Calculated properties

## Ag2MgGeS4 (space group I-4)
DFT-r2SCAN results
d$_{NN}$(Ge–S): 2.23 Å
d$_{NN}$(Mg–S): 2.44 Å
d$_{NN}$(Ag–S): 2.54 Å

## IBr$_2$ (space group P$\bar{1}$, #2)
r2SCAN+rVV10 results
per-atom electron population of the occupied I(5p) states: 4.5
barycentre of the filled part of the I 5p band referenced to the valence band edge E$_v$: -2.80 eV
per-atom electron population of the occupied Br(4p) states: 5.2
barycentre of the filled part of the Br 4p band referenced to the valence band edge E$_v$: -1.96 eV

## FeSbO2F2 (space group C2/c), at 600 K
r2SCAN+U results
100 × F$_{cubic}$/F$_{harmonic}$ at classical thermal displacements: 23
4ph percentage of the scattering rate of heat-carrying modes: 11
percentage of lattice thermal conductivity from wave-like tunnelling: 17

## MnAu3 (space group I4/mmm)
DFT-r2SCAN results
mean Bader atomic volume of manganese: 11.2 Å^3
mean Bader atomic volume of gold: 18.9 Å^3

## Rb$_2$KHgF$_5$ (space group Immm, #71)
DFT-r2SCAN results
V/N: 20.8 Å³/atom

## Sn$_2$GeAsP$_2$ (space group Fmm2, #42)
DFT-r2SCAN results
unscreened Drude plasma frequency ħω_p: 6.89 eV
smallest eigenvalue of the unscreened plasma frequency tensor: 2.50 eV
lowest plasmon frequency: 16.75 eV
opaque-surface solar absorptance α$_{sol}$: 39 %
visible light transmission (VLT) through a 10 nm film: 19 %
hyperbolic spectral bandwidth Δ(ħω): 0.69 eV

## YHfCu (space group I4/mmm, #139)
DFT-r2SCAN results
Re ε$_r$ at 633 nm wavelength: 1.8
optical dielectric constant (imaginary part, 633 nm): 17

## Mn$_2$Pd$_3$Ge (space group P$\bar{3}$m1, #164), at 6 GPa
MS-PBEl results
computed electronic band gap: 0.00 eV